Computed values

hexagonal Mg$_2$O$_8$Sn$_3$ (P6$_3$mc), (11$\bar{2}$0) surface plane, O termination above a half-occupied layer of Sn$_2$O$_2$ and Mg$_2$SnO$_4$, from the bulk band edges
functional: HSE06 hybrid DFT
surface electron affinity: 3.80 eV

Ag3NpBr8 (R-3m)
functional: HSE06 hybrid DFT
calculated band gap: 0.00 eV

hexagonal NbV$_2$ (P6$_3$/mmc)
functional: PET-OMAD-S (machine-learned potential)
volume: 14.6 Å³ per atom

Hg3ZrO2F6 (P-3m1)
functional: r²SCAN+rVV10
energy above hull: 1 meV/atom
cohesive energy: 3.88 eV/atom
density: 6.51 g/cm³
formation energy with spin-orbit coupling: -2.272 eV/atom

trigonal CdCl$_6$TlY (P$\bar{3}$1c)
functional: r²SCAN+rVV10 shifted to the HSE06 gap
onset of direct absorption at 1 per μm: 5.03 eV
calculated onset above band gap: 0.37 eV
onset of direct absorption at 10 per μm: 5.64 eV
direct absorption at 589 nm: 0.00 per μm
efficiency of an ideal solar cell 0.5 μm thick by direct absorption: 0.0 %

tetragonal Na$_4$NpSe$_5$ (I4/m)
functional: r²SCAN+rVV10
field gradient Vzz (Na): 0.61 ×10²¹ V/m²
field gradient's asymmetry (Na): 0.05
quadrupole coupling size (Na): 1.54 MHz
highest NQR line (Na): 0.769 MHz

rhombohedral HoS$_2$Tl (R$\bar{3}$m), p-type conduction
functional: HSE06 hybrid DFT
Seebeck coefficient at 900 K (doping 1e+18 per cm³): 516 μV/K
Seebeck coefficient at 900 K (doping 1e+19 per cm³): 320 μV/K
Seebeck coefficient at 900 K (doping 1e+20 per cm³): 144 μV/K

Li2ZnGeO4 (Pc), at 300 K
functional: r2SCAN meta-GGA
cubic forces at classical thermal displacements percent of harmonic: 18
four phonon percent of heat carrying phonons scattering: 4
tunnelling percent of conductivity: 2

tetragonal AlCoFeSe$_4$ (P4$_1$22)
functional: r2SCAN meta-GGA
volume: 19.6 Å³ per atom

corundum (Al$_2$O$_3$), Ga–C complex (Ga$_{\mathrm{Al}}$–C$_{\mathrm{Al}}$)
functional: HSE06 hybrid DFT
remark: C_Al–Ga_Al(-1) has rearranged away from the named sites
transition level above valence band (+1/-1): 4.77 eV
transition level below conduction band (+1/-1): 3.33 eV

hexagonal CoLi$_8$O$_6$ (P6$_3$cm)
functional: r²SCAN+U
volume: 9.3 Å³ per atom

hexagonal B$_4$Ce$_3$Co$_{11}$ (P6/mmm)
functional: r2SCAN meta-GGA
log moment slope with log volume: 1.60
hydrostatic bulk modulus: 177 GPa

InAl2PAs2 (P3m1)
functional: r2SCAN meta-GGA
shear modulus (Hill average): 40.15 GPa
Young's modulus (Hill average): 101.9 GPa
elastic constant C11: 133.9 GPa
elastic constant C12: 46.10 GPa
elastic constant C13: 38.57 GPa

orthorhombic PtSe$_5$Ta (Cmcm)
functional: r²SCAN+rVV10
calculated layer band gap: 0.00 eV

WB2 (R-3m), neutral O interstitial, 36-atom cell
functional: rMS-RPBEl
density of states within about 0.4 eV of the Fermi level: 0.185 states/eV per atom

monoclinic AsCa$_6$PSb$_2$ (P2$_1$/c), La incorporated on the Ca sublattice, Wyck. 4e, frac. coords 0.14 0.19 0.44, defect's lowest-energy growth limit
functional: r²SCAN+rVV10 with HSE06 band edges
remark: further charges may be stable
formation energy with Fermi level in mid gap: 0.56 eV

cubic Cs$_2$SnCl$_6$ (111) with a Heusler Co$_2$MnGe (111) overlayer
functional: r²SCAN+rVV10
shortest distance across: 2.32 Å
interface dipole: 0.51 eV

monoclinic As$_6$Cs$_3$PaU$_2$ (C2/m)
functional: r²SCAN+rVV10
nearest neighbours (U–As): 2.84 Å
nearest neighbours (Pa–As): 2.85 Å
nearest neighbours (Cs–As): 3.67 Å

tetragonal CrMnV$_4$ (P4/mmm)
functional: MN12-SX
calculated band gap: 0.00 eV

diamond-cubic Ge (Fd$\bar{3}$m), P–C complex (P$_{\mathrm{Ge}}$–C$_{\mathrm{Ge}}$)
functional: HSE06 hybrid DFT
transition level above valence band (+1/0): 0.41 eV
transition level below conduction band (+1/0): 0.34 eV
transition level above valence band (0/-1): 0.56 eV
transition level below conduction band (0/-1): 0.19 eV

La2RhNiB2N2 (P-4m2)
functional: DFT-LDA
density of states within about 0.4 eV of the Fermi level: 0.298 states/eV per atom

monoclinic As$_2$EuNaO$_7$ (C2)
functional: r2SCAN meta-GGA
nearest neighbours (As–O): 1.66 Å
nearest neighbours (Eu–O): 2.26 Å
nearest neighbours (Na–O): 2.38 Å

rhombohedral PdCoO$_2$ (01$\bar{1}$2)/monoclinic Bi$_2$O$_3$ (010) interface
functional: r²SCAN+rVV10 with HSE06 band edges
remark: this method failed a lab check: a barrier's change between two metals on one substrate
electron barrier: 1.31 eV
hole barrier: 1.75 eV

monoclinic Ag$_2$MgSSe$_3$Si (Cm)
functional: r2SCAN meta-GGA
elastic constant (C11): 81.7 GPa
elastic constant (C12): 37.8 GPa
elastic constant (C13): 47.7 GPa
elastic constant (C22): 80.5 GPa
elastic constant (C23): 48.3 GPa
elastic constant (C33): 72.3 GPa

cubic La$_2$Pd$_{21}$Si$_6$ (Fm$\bar{3}$m)
functional: r2SCAN meta-GGA
unscreened plasma energy of free electrons: 2.75 eV
lowest plasmon: 21.82 eV
plasmonic quality −ε1/ε2 at 633 nm: 0.13
sunlight absorbed by an opaque piece: 44 %
daylight through a 10 nm film: 26 %
mean interband ε2 from 800 to 2500 nm: 34

monoclinic Al$_2$BaMg$_2$N$_4$ (Cm), at T = 300 K
functional: r2SCAN meta-GGA
frequency below which heat is carried in 100 nm grains (50%): 176 cm-1
frequency below which heat is carried in 100 nm grains (90%): 386 cm-1

orthorhombic AgAlLaZn$_2$ (Imm2)
functional: r2SCAN meta-GGA
elastic constant (C11): 131 GPa
elastic constant (C12): 31.5 GPa
elastic constant (C13): 63.7 GPa
elastic constant (C22): 136 GPa
elastic constant (C23): 67.8 GPa
elastic constant (C33): 98.6 GPa

tetragonal Ga$_3$InP$_2$Sb$_2$ (P$\bar{4}$m2)
functional: DFT (PBEsol)
remark: without LO-TO splitting
top optical phonon: 319 cm⁻¹

tetragonal B$_8$Cu$_{16}$Ga$_6$S$_{32}$TiZn (P$\bar{4}$)
functional: r²SCANh
energy of formation: -0.63 eV per atom

MgPd2 (C2/m)
functional: r2SCAN meta-GGA
states at the Fermi level per eV per atom of its element (Pd 4d): 0.24

Zn$_x$Mg$_{1-x}$Se (x = 0.9375)/Zn$_{0.3125}$Cd$_{0.4375}$Mg$_{0.25}$S heterostructure, coherently strained to (001)-oriented GaAs
functional: HSE06+SOC
electron barrier from the first layer into the second: -0.268 eV
hole barrier from the first layer into the second: 0.809 eV
calculated first layer's gap: 2.37 eV
calculated second layer's gap: 2.91 eV

monoclinic C$_4$Ge$_3$Si (Pm)
functional: SOGGA
volume: 11.8 Å³ per atom